According to HSE, Ni3Te4 (space group R-3m) (at 5 GPa) has a cell volume per atom of 18.9 A^3/atom. According to r²SCAN+rVV10, a (001)-oriented Y₂HfS₅ surface (space group No. 62) has a surface ionization potential of 6.44 eV. According to r²SCAN+U, Ni₂Ti₃V(PO₄)₆ (space group No. 1) has an average Bader volume of Ni of 10.4 Å^3, an average Bader volume of Ti of 7.2 Å^3, an average Bader volume of V of 7.8 Å^3, an average Bader volume of P of 2.8 Å^3 and an average Bader volume of O of 15.0 Å^3. According to r²SCAN+rVV10, TiSi₂ (010) (Cmcm)/fcc Al (100) has an ideal work of separation of 2.78 J/m^2, a shortest distance across the interface of 2.65 Å and a Φ(TiSi₂) − Φ(Al) of -0.555 eV. At the r²SCAN level, Mn₂Pt₃Ni₅ (space group No. 123) shows a total magnetic moment per atom of 1.24 μB per atom. At the GGA-PBEsol level, Nb₁₀Ga₇ (space group No. 162) shows a lowest Γ-point phonon frequency excluding acoustic modes (imaginary reported as negative) of 80.86 cm-1. At the MACE-MPA-0 (machine-learned potential) level, Mn2N (space group P-31m) shows a stiffness matrix element C44 of 85.53 GPa, an isotropic Poisson ratio (VRH) of 0.182, a speed of sound (longitudinal, polycrystalline) of 5.479 km/s, a transverse sound velocity v_t of the polycrystalline aggregate of 3.415 km/s and a Debye temperature from elastic wave velocities of 523.6 K. According to LDA, Nb₆Mg₃Ag (space group No. 38) has a calculated VBM–CBM gap of 0.00 eV.